Computed values

crystal & space group & method & result \\
\hline
W2MoSiC4 & P3m1 & PET-OMat-S (machine-learned potential) & cell volume V 98.13 Å³; number of formula units Z 1 \\
rhombohedral ordered In0.75Al0.25As0.75Sb0.25 & R3m, rhombohedral & AM05 & cell volume V (hexagonal axes) 692.2 Å³; number of atoms in the cell 24 \\